Simulation summary

According to r2SCAN, rock-salt BaO (Fm-3m) has a unit-cell volume (8 atoms) of 170.3 Å³.
According to r2SCAN+rVV10, Ag3O (P-31m) has a unit-cell volume (Z = 2) of 119.8 Å³ and a volume per atom of 14.97 Å³.
At the PBE level, Ga3Al5Au4 (P-43m) shows a unit-cell volume of 225.6 Å³ and a number of formula units Z of 1.
According to PET-OMat-S (machine-learned potential), ordered HgS0.5Se0.5 (R3m) has a unit-cell volume (hexagonal axes, 12 atoms) of 346.5 Å³.
At the MACE-MPA-0 (machine-learned potential) level, V2MoWO8 (P1) shows a unit-cell volume of 129.4 Å³, a number of formula units Z of 1 and a volume per atom of 10.78 Å³.
According to PET-MAD-S 1.6+D3(BJ) (machine-learned potential), ordered HfS1.5Se0.5 (C2/m) has a unit-cell volume (24 atoms) of 565.4 Å³ and a volume per atom of 23.56 Å³.
At the r2SCAN level, NiMgCa2Sr (P4/mmm) shows a unit-cell volume of 158.1 Å³ and a number of formula units Z of 1.
According to r2SCAN+SOC, Cs2MgBr2Cl2 (I4/mmm) has a unit-cell volume of 472.4 Å³ and a number of formula units Z of 2.
At the r2SCAN level, Eu6Cl3F11 (Pm) shows a unit-cell volume (20 atoms) of 348.8 Å³.
At the vdW-DF2 level, γ-InSe shows a unit-cell volume (hexagonal axes, 12 atoms) of 409.4 Å³ and a volume per atom of 34.12 Å³.
At the r2SCAN level, Mo3Nd2O12 (Pbcn) shows a unit-cell volume (Z = 4) of 1558 Å³.
According to r2SCAN, Cd4BeSe3Te2 (Imm2) has a unit-cell volume of 573.4 Å³ and a number of formula units Z of 2.
At the PBEsol level, α-cristobalite GeO2 (P41212) shows a unit-cell volume (Z = 4) of 178.2 Å³.
At the PET-OMat-S (machine-learned potential) level, WHfO5 (Pmn21) shows a unit-cell volume of 204.3 Å³ and a number of formula units Z of 2.
According to PBE, Ni2Pt2Co2RuMn (P4/mmm) has a unit-cell volume of 206.0 Å³, a number of atoms in the cell of 16 and a volume per atom of 12.88 Å³.
According to HSEsol, MnFr2I2Cl4 (I4/mmm) (remark: doubtful: the cells may differ in a second way, such as a distortion that only some of them made, so their differences needn't come from the stated change) has a unit-cell volume of 600.6 Å³, a number of formula units Z of 2 and a volume per atom of 33.37 Å³.
At the r2SCAN+rVV10 level, AuCoP (F-43m) shows a unit-cell volume of 178.6 Å³, a number of atoms in the cell of 12 and a volume per atom of 14.88 Å³.
At the PBE level, Ta2SrO6 (Aea2) shows a unit-cell volume of 499.0 Å³ and a number of atoms in the cell of 36.
According to HSE06, hcp Cr has a unit-cell volume of 23.03 Å³, a number of atoms in the cell of 2 and a volume per atom of 11.52 Å³.
According to HSE06, VSnAsO6 (P312) (remark: not the ground state) has a unit-cell volume of 92.60 Å³ and a number of formula units Z of 1.
At the PBE level, TiCs2Cl6 (Fm-3m) shows a unit-cell volume (36 atoms) of 1202 Å³ and a volume per atom of 33.38 Å³.
According to PET-OMAD-S (machine-learned potential), GaAl2As3 (Immm) has a unit-cell volume of 219.4 Å³ and a number of formula units Z of 2.
According to PET-MAD-S 1.6 (machine-learned potential), AlIn2P2As (P3m1) has a unit-cell volume of 148.6 Å³, a number of formula units Z of 1 and a volume per atom of 24.77 Å³.
At the PBEsol level, Pt3V2 (I4/mmm) shows a unit-cell volume of 140.2 Å³ and a number of formula units Z of 2.